* Sr2Pd3ZnGa4 (P-4m2, tetragonal): PBEsol unit cell volume (10 atoms) 195.8 Å³